DFT results

Cs₂Li₃I₅ [No. 12] was studied in r2SCAN+rVV10, where its DOS effective mass md* of the conduction band equals 0.56 m_e, its effective conduction band density of states (300 K) equals 1.1e+19 cm⁻³, its ΔE to next CB equals 0.50 eV, its effective hole mass equals 1.3 m_e, its density of states effective mass of holes equals 1.6 m_e and its NV (300 K) equals 5.3e+19 cm⁻³.
Ba₂CoSi₂O₇ [No. 15] was studied in r2SCAN+U, where its DOS effective mass md* of the conduction band equals 9.0 m_e, its effective conduction band density of states (300 K) equals 6.8e+20 cm⁻³, its energy offset of the next same-spin conduction band equals 0.01 eV, its effective hole mass equals 37 m_e, its density of states effective mass of holes equals 20 m_e and its NV (300 K) equals 2.3e+21 cm⁻³.
Within DFT-r2SCAN, α-bismuth octaborate is found to have a DOS effective mass md* of the conduction band of 3.8 m_e, an effective conduction band density of states (300 K) of 1.8e+20 cm⁻³, a ΔE to next CB of 0.00 eV, an effective hole mass of 2.1 m_e, a density of states effective mass of holes of 3.2 m_e and a NV (300 K) of 1.5e+20 cm⁻³.
Fr₄AmO₅ [No. 5] was studied in DFT-r2SCAN, where its DOS effective mass md* of the conduction band equals 11 m_e, its effective conduction band density of states (300 K) equals 9.6e+20 cm⁻³, its energy offset of the next same-spin conduction band equals 0.00 eV, its effective hole mass equals 20 m_e, its density of states effective mass of holes equals 13 m_e and its NV (300 K) equals 1.2e+21 cm⁻³.
Sr₂TiTaO₆ [No. 2] was studied in r2SCAN+U, where its DOS effective mass md* of the conduction band equals 1.5 m_e, its effective conduction band density of states (300 K) equals 4.8e+19 cm⁻³, its energy offset of the next same-spin conduction band equals 0.01 eV, its effective hole mass equals 3.1 m_e, its density of states effective mass of holes equals 5.3 m_e and its NV (300 K) equals 3.1e+20 cm⁻³.
Within r2SCAN+rVV10, Ba₂P₇Cl [No. 11] is found to have a DOS effective mass md* of the conduction band of 1.0 m_e, an effective conduction band density of states (300 K) of 2.6e+19 cm⁻³, a ΔE to next CB of 0.00 eV, an effective hole mass of 0.61 m_e, a density of states effective mass of holes of 1.6 m_e and a NV (300 K) of 5e+19 cm⁻³.
C13H9F2NO [P-1] was studied in r2SCAN+rVV10, where its DOS effective mass md* of the conduction band equals 11 m_e, its effective conduction band density of states (300 K) equals 9.4e+20 cm⁻³, its ΔE to next CB equals 0.00 eV, its effective hole mass equals 7.7 m_e, its density of states effective mass of holes equals 6.5 m_e and its NV (300 K) equals 4.2e+20 cm⁻³.
Na₂PdF₆ [No. 150] was studied in DFT-r2SCAN, where its DOS effective mass md* of the conduction band equals 38 m_e, its effective conduction band density of states (300 K) equals 6e+21 cm⁻³, its ΔE to next CB equals 0.00 eV, its effective hole mass equals 13 m_e, its density of states effective mass of holes equals 11 m_e and its NV (300 K) equals 9.2e+20 cm⁻³.
Within DFT-r2SCAN, Na₂(SH)(SeH) [No. 26] is found to have a DOS effective mass md* of the conduction band of 0.42 m_e, an effective conduction band density of states (300 K) of 6.8e+18 cm⁻³, a ΔE to next CB of 0.77 eV, an effective hole mass of 1.6 m_e, a density of states effective mass of holes of 3.9 m_e and a NV (300 K) of 1.9e+20 cm⁻³.
Pu(OH)₂Br [No. 11] was studied in DFT-r2SCAN, where its DOS effective mass md* of the conduction band equals 6.9 m_e, its effective conduction band density of states (300 K) equals 4.5e+20 cm⁻³, its energy offset of the next same-spin conduction band equals 0.11 eV, its density of states effective mass of holes equals 28 m_e, its NV (300 K) equals 3.6e+21 cm⁻³ and its splitting between the top valence band and the next same-spin band equals 0.00 eV.
Within r2SCAN+rVV10, Ba₃TeSe₂ [No. 71] is found to have a DOS effective mass md* of the conduction band of 0.91 m_e, an effective conduction band density of states (300 K) of 2.2e+19 cm⁻³, a ΔE to next CB of 0.43 eV, an effective hole mass of 0.75 m_e, a density of states effective mass of holes of 0.90 m_e and a NV (300 K) of 2.1e+19 cm⁻³.
CaHfF₆ [No. 225] was studied in DFT-r2SCAN, where its DOS effective mass md* of the conduction band equals 0.66 m_e, its effective conduction band density of states (300 K) equals 1.4e+19 cm⁻³, its ΔE to next CB equals 0.17 eV, its effective hole mass equals 5.8 m_e, its density of states effective mass of holes equals 21 m_e and its NV (300 K) equals 2.5e+21 cm⁻³.